First-principles data

- Zr4Pt2NiPd (space group P1), P1 order with 67% unlike pairs: LDA (remark: doubtful: it includes the strain energy of another functional's geometry) formation energy from the elements -0.82 eV/atom
- Cu2Pt3Co (space group #65): r²SCAN formation energy from the elements -0.16 eV/atom